Simulation summary

According to r2SCAN+rVV10, a-C44H20Si36 (ρ = 2.317 g/cm³) (remark: a learned potential made the glass; this method failed its lab check; its conductivities tend to be low) has an AF thermal conductivity at 100 K of 0.407 W/m-K, an AF thermal conductivity at 150 K of 0.632 W/m-K, an AF thermal conductivity at 200 K of 0.794 W/m-K, an AF thermal conductivity at 250 K of 0.907 W/m-K, an AF thermal conductivity at 400 K of 1.09 W/m-K and an AF thermal conductivity at 500 K of 1.14 W/m-K.

According to r2SCAN+rVV10, a-As17Te64Se19 (at.%) (remark: a learned potential made the glass; this method failed its lab check; its conductivities tend to be low) has an AF thermal conductivity at 100 K of 0.127 W/m-K, an AF thermal conductivity at 150 K of 0.131 W/m-K, an AF thermal conductivity at 200 K of 0.132 W/m-K, an AF thermal conductivity at 250 K of 0.133 W/m-K, an AF thermal conductivity at 400 K of 0.134 W/m-K and an AF thermal conductivity at 500 K of 0.134 W/m-K.

At the r2SCAN+rVV10 level, a-Ge39Te33Se28 (at.%) (remark: a learned potential made the glass; this method failed its lab check; its conductivities tend to be low) shows an AF thermal conductivity at 600 K of 0.145 W/m-K.

At the r2SCAN+rVV10 level, a-TiO2–La2O3 (95.8 mol% TiO2, 4.2 mol% La2O3) (remark: a learned potential made the glass; this method failed its lab check; its conductivities tend to be low) shows an AF thermal conductivity at 600 K of 1.36 W/m-K.

According to r2SCAN+rVV10, amorphous Si89Zr11 oxide (remark: a learned potential made the glass; the cells have voids; this method failed its lab check; its conductivities tend to be low) has an AF thermal conductivity at 100 K of 0.420 W/m-K, an AF thermal conductivity at 150 K of 0.574 W/m-K, an AF thermal conductivity at 200 K of 0.680 W/m-K, an AF thermal conductivity at 250 K of 0.757 W/m-K, an AF thermal conductivity at 400 K of 0.897 W/m-K and an AF thermal conductivity at 500 K of 0.949 W/m-K.

According to r2SCAN+rVV10, amorphous Ti89Nb11 oxide (remark: a learned potential made the glass; this method failed its lab check; its conductivities tend to be low) has an AF thermal conductivity at 100 K of 0.519 W/m-K, an AF thermal conductivity at 150 K of 0.755 W/m-K, an AF thermal conductivity at 200 K of 0.926 W/m-K, an AF thermal conductivity at 250 K of 1.05 W/m-K, an AF thermal conductivity at 400 K of 1.25 W/m-K and an AF thermal conductivity at 500 K of 1.32 W/m-K.

At the r2SCAN+rVV10 level, a-SnO2–In2O3–ZrO2–ZnO (43.6 mol% SnO2, 21.2 mol% In2O3, 20.6 mol% ZrO2, 14.5 mol% ZnO) (remark: a learned potential made the glass; this method failed its lab check; its conductivities tend to be low) shows an AF thermal conductivity at 100 K of 0.446 W/m-K, an AF thermal conductivity at 150 K of 0.599 W/m-K, an AF thermal conductivity at 200 K of 0.707 W/m-K, an AF thermal conductivity at 250 K of 0.782 W/m-K, an AF thermal conductivity at 400 K of 0.898 W/m-K and an AF thermal conductivity at 500 K of 0.933 W/m-K.

According to r2SCAN+rVV10, a-TiO2–Ta2O5 (85.7 mol% TiO2, 14.3 mol% Ta2O5) (remark: a learned potential made the glass; this method failed its lab check; its conductivities tend to be low) has an AF thermal conductivity at 600 K of 1.18 W/m-K.

According to r2SCAN+rVV10, a-SnO2–Al2O3 (75 mol% SnO2, 25 mol% Al2O3) (remark: a learned potential made the glass; this method failed its lab check; its conductivities tend to be low) has an AF thermal conductivity at 100 K of 0.416 W/m-K, an AF thermal conductivity at 150 K of 0.593 W/m-K, an AF thermal conductivity at 200 K of 0.726 W/m-K, an AF thermal conductivity at 250 K of 0.823 W/m-K, an AF thermal conductivity at 400 K of 0.983 W/m-K and an AF thermal conductivity at 500 K of 1.03 W/m-K.

According to r2SCAN+rVV10, amorphous Sn71W16Mg13 oxide (remark: a learned potential made the glass; this method failed its lab check; its conductivities tend to be low) has an AF thermal conductivity at 600 K of 0.826 W/m-K.

At the r2SCAN+rVV10 level, a-Ge50Te12Se38 (at.%) (remark: a learned potential made the glass; this method failed its lab check; its conductivities tend to be low) shows an AF thermal conductivity at 600 K of 0.200 W/m-K.

According to r2SCAN+rVV10, a-Hf0.74Si0.26O0.94N0.71 (remark: a learned potential made the glass; this method failed its lab check; its conductivities tend to be low) has an AF thermal conductivity at 600 K of 0.862 W/m-K.

According to r2SCAN+rVV10, a-Ge30Te57Se13 (at.%) (remark: a learned potential made the glass; this method failed its lab check; its conductivities tend to be low) has an AF thermal conductivity at 100 K of 0.125 W/m-K, an AF thermal conductivity at 150 K of 0.130 W/m-K, an AF thermal conductivity at 200 K of 0.131 W/m-K, an AF thermal conductivity at 250 K of 0.132 W/m-K, an AF thermal conductivity at 400 K of 0.133 W/m-K and an AF thermal conductivity at 500 K of 0.133 W/m-K.

According to r2SCAN+rVV10, amorphous Ge23Sb11Ag10Te56 (remark: a learned potential made the glass; this method failed its lab check; its conductivities tend to be low) has an AF thermal conductivity at 100 K of 0.147 W/m-K, an AF thermal conductivity at 150 K of 0.153 W/m-K, an AF thermal conductivity at 200 K of 0.155 W/m-K, an AF thermal conductivity at 250 K of 0.156 W/m-K, an AF thermal conductivity at 400 K of 0.157 W/m-K and an AF thermal conductivity at 500 K of 0.158 W/m-K.

According to r2SCAN+rVV10, a-Ge24Te40Se36 (at.%) (remark: a learned potential made the glass; this method failed its lab check; its conductivities tend to be low) has an AF thermal conductivity at 100 K of 0.114 W/m-K, an AF thermal conductivity at 150 K of 0.118 W/m-K, an AF thermal conductivity at 200 K of 0.120 W/m-K, an AF thermal conductivity at 250 K of 0.121 W/m-K, an AF thermal conductivity at 400 K of 0.123 W/m-K and an AF thermal conductivity at 500 K of 0.123 W/m-K.

According to r2SCAN+rVV10, a-Sb11Te89 (at.%) (remark: a learned potential made the glass; this method failed its lab check; its conductivities tend to be low) has an AF thermal conductivity at 600 K of 0.161 W/m-K.